First-principles data

the cesium tin sulfide CsSnS3 (space group P-1) was studied in r2SCAN+rVV10 and r2SCAN, where its electron Frohlich coupling equals 2.32, its electron polaron binding equals 57 meV, its electron polaron mass equals 1.4 m_e and its mean longitudinal polar phonon equals 24 meV. Y4Te2SeS4 (space group C2/m) was studied in r2SCAN+rVV10 and r2SCAN, where its electron Frohlich coupling equals 1.55, its electron polaron binding equals 44 meV, its electron polaron mass equals 0.78 m_e, its hole Frohlich coupling equals 1.59, its hole polaron binding equals 43 meV and its hole polaron mass equals 0.91 m_e. the barium lanthanum indium oxide Ba3LaInO6 (space group R-3c) was studied in r2SCAN meta-GGA, where its electron Frohlich coupling equals 2.25, its electron polaron binding equals 125 meV, its hole Frohlich coupling equals 5.03, its hole polaron binding equals 288 meV and its mean longitudinal polar phonon equals 54 meV. Within r2SCAN+rVV10 and r2SCAN, NbN2F5 (space group Imm2) is found to have an electron Frohlich coupling of 8.46, a hole Frohlich coupling of 14.9 and a mean longitudinal polar phonon of 50 meV. Within r2SCAN meta-GGA, the barium hafnium oxide Ba2Hf7O16 (space group R-3) is found to have an electron Frohlich coupling of 3.47, an electron polaron binding of 272 meV, a hole Frohlich coupling of 4.69, a hole polaron binding of 374 meV and a mean longitudinal polar phonon of 74 meV. Within r2SCAN meta-GGA, the calcium titanium oxide Ca3Ti2O7 (space group Imm2) is found to have an electron Frohlich coupling of 3.04, an electron polaron binding of 248 meV, a hole Frohlich coupling of 3.31 and a hole polaron binding of 269 meV. Sr3Ga3SbSi2O14 (space group P321) was studied in r2SCAN meta-GGA, where its electron Frohlich coupling equals 2.97, its electron polaron binding equals 144 meV, its electron polaron mass equals 0.82 m_e, its hole Frohlich coupling equals 11.5 and its mean longitudinal polar phonon equals 46 meV. CaCrO4 (space group Cmcm) was studied in r2SCAN meta-GGA, where its electron Frohlich coupling equals 7.08, its hole Frohlich coupling equals 6.44 and its mean longitudinal polar phonon equals 47 meV. Within r2SCAN meta-GGA, AgAlSi3O8 (space group P-1) is found to have an electron Frohlich coupling of 3.06, an electron polaron binding of 163 meV, an electron polaron mass of 1.0 m_e, a hole Frohlich coupling of 16.4 and a mean longitudinal polar phonon of 51 meV. Within r2SCAN+rVV10 and r2SCAN, the magnesium cadmium selenide MgCd3Se4 (space group P-43m) is found to have an electron Frohlich coupling of 0.509, an electron polaron binding of 14 meV, an electron polaron mass of 0.15 m_e, a hole Frohlich coupling of 1.29, a hole polaron binding of 35 meV and a hole polaron mass of 1.2 m_e. Within r2SCAN+rVV10 and r2SCAN, the gallium tin telluride Ga2SnTe (space group I-42d) is found to have an electron Frohlich coupling of 0.036, an electron polaron binding of 0.72 meV, an electron polaron mass of 0.028 m_e, a hole Frohlich coupling of 0.103, a hole polaron binding of 2.1 meV and a mean longitudinal polar phonon of 20 meV. Within r2SCAN meta-GGA, Al2(CN2)3 (space group R-3c) is found to have an electron Frohlich coupling of 2.16, an electron polaron binding of 188 meV, an electron polaron mass of 1.5 m_e, a hole Frohlich coupling of 3.95, a hole polaron binding of 355 meV and a hole polaron mass of 7.5 m_e. AgSbSeS (space group R3m) was studied in r2SCAN+rVV10 and r2SCAN, where its electron Frohlich coupling equals 1.36, its electron polaron binding equals 38 meV, its electron polaron mass equals 2.6 m_e and its mean longitudinal polar phonon equals 28 meV. Ga2TeSe4 (space group I4/m) was studied in r2SCAN+rVV10 and r2SCAN, where its electron Frohlich coupling equals 0.646, its electron polaron binding equals 15 meV, its electron polaron mass equals 0.27 m_e, its hole Frohlich coupling equals 1.30, its hole polaron binding equals 31 meV and its hole polaron mass equals 1.2 m_e. ZnScRhO4 (space group Imma) was studied in r2SCAN meta-GGA, where its electron Frohlich coupling equals 1.31, its electron polaron binding equals 81 meV, its electron polaron mass equals 0.77 m_e, its hole Frohlich coupling equals 2.41, its hole polaron binding equals 152 meV and its hole polaron mass equals 3.3 m_e. the titanium manganese ruthenium antimonide TiMnRuSb (space group F-43m) was studied in r2SCAN meta-GGA, where its electron Frohlich coupling equals 0.281, its electron polaron binding equals 12 meV, its electron polaron mass equals 0.61 m_e, its hole Frohlich coupling equals 0.233, its hole polaron binding equals 9.7 meV and its hole polaron mass equals 0.44 m_e.